Computed values

Formula; Symmetry; Case; Method; Remark; Result
rhombohedral Pt2Ti2GeSi; #160; -; DFT (PBEsol); -; conduction-band effective mass 0.53 m0
tetragonal AgRuTi4; #123; -; DFT (r2SCAN); -; intrinsic resistivity at 300 K 17.9 micro-ohm cm
orthorhombic Ni5ScSi2; #71; -; DFT (r2SCAN); -; bulk elastic modulus 175 GPa
orthorhombic TaAgS3; #63; -; r²SCAN + spin-orbit coupling; The undoped crystal's own electrons and holes change the coefficient by 10 μV/K or more up to 10¹⁹ per cm³ at 300 K, up to 10²⁰ at 600 K and up to 10²⁰ at 900 K, and the second set's often at heavier doping and lower temperature too. Those values hang on the gap, and on giving electrons and holes the same relaxation time. r2SCAN usually makes a gap too narrow. HSE06 gives these bands a gap of 0.41 eV; "Seebeck coefficient along c at zero doping and T = 300 K 86 μV/K; Seebeck coefficient along c at zero doping and T = 600 K 80 μV/K; Seebeck coefficient along c at zero doping and T = 900 K 80 μV/K"
Ia-3d Gd3Ga5O12(110) on F-43m ZnTe(110); -; -; r²SCAN+rVV10; -; "work of separation W_sep 0.762 J/m^2; shortest nearest-neighbour distance across the interface 1.91 Å; dipole-induced potential shift at the interface -0.667 eV"
trigonal PtBaGeO6; #149; -; DFT (r2SCAN); -; bulk elastic modulus 101 GPa
monoclinic ZrSe2S; #11; T = 300 K; r²SCAN+rVV10; -; "frequency below which phonons contribute 50% of κL 46 cm-1; frequency below which phonons contribute 90% of κL 110 cm-1"
Y3CoGa3; C2/m; -; DFT (r2SCAN); -; "elastic constant C44 50.2 GPa; elastic constant C55 46.7 GPa; elastic constant C66 50.8 GPa; elastic constant C15 -6.1 GPa; elastic constant C25 7.4 GPa; elastic constant C35 -2.2 GPa"
monoclinic Ba2Si3O8; #14; oxygen vacancy (VO), Wyckoff position 4e (0.23, 0.23, 0.48), at the chemical potential limit most favorable to the defect; r²SCAN with HSE06 band edges; further charges may be stable; "formation energy in the +1 charge state with the Fermi level at the valence band maximum -1.88 eV; formation energy in the 0 charge state with the Fermi level at the valence band maximum 1.20 eV"
CaTe3O8; C2/c; F on O's site, site 8f at 0.1 0.24 0.12; r²SCAN with HSE06 band edges; -; "ZPL position for hole capture by a center of charge -1 1.87 eV; Franck-Condon shift dFC for capture of a hole by a center of charge -1 1.04 eV; average phonon energy ⟨ħω⟩ for hole trapping at a defect of charge -1 54 meV; HR factor S, lower limit (h⁺ capture, charge state -1) 19.3; classical hole capture barrier from the configuration coordinate diagram (initial charge -1) 0.16 eV; photoluminescence peak energy for radiative recombination of a valence-band hole with the defect in charge state -1 0.83 eV"
MgPt(BO3)2; R-3; holes; r²SCAN + spin-orbit coupling; -; "thermoelectric power (TEP) at 900 K with doping of 1e+18 per cubic centimetre 844 μV/K; thermoelectric power (TEP) at 900 K with doping of 1e+19 per cubic centimetre 645 μV/K; thermoelectric power (TEP) at 900 K with doping of 1e+20 per cubic centimetre 447 μV/K; thermoelectric power (TEP) at 900 K with doping of 1e+21 per cubic centimetre 247 μV/K"
tetragonal Ba2S3; #109; -; vdW-DF-cx; -; enthalpy of formation -1.79 eV/atom
AgGaGeS4; I-4; Ag on Ga's site; r²SCAN with HSE06 band edges; -; "(−/2−) thermodynamic transition level above the valence band edge 1.61 eV; (−/2−) thermodynamic transition level below the conduction band edge 1.46 eV"
O66.67Zr33.33 glass; -; ytterbium incorporated on the zirconium site (YbZr), site-averaged; DFT (r2SCAN); "the same calculation in HSE06 failed its lab check; a learned potential made the glass"; "(0/−) thermodynamic transition level above the valence band edge 0.35 eV; (−/2−) thermodynamic transition level above the valence band edge 3.24 eV"
monoclinic GeSeS; #14; T = 600 K; r²SCAN+rVV10; -; "phonon thermal conductivity 1.2 W/m-K; kL (no isotope scattering) 1.2 W/m-K; lattice thermal conductivity at a crystallite size of 100 nm 1.0 W/m-K; lattice component of thermal diffusivity 0.78 mm²/s; isochoric volumetric heat capacity 1.57 MJ/(m³ K); anharmonic phonon linewidth as a percentage of phonon frequency (weighted by heat capacity) 2.8"
wurtzite ZnS; P63mc; holes; r²SCAN + spin-orbit coupling; -; "thermoelectric power (TEP) at 300 K with doping of 1e+20 per cubic centimetre 182 μV/K; thermoelectric power (TEP) at 300 K with doping of 1e+21 per cubic centimetre 64 μV/K"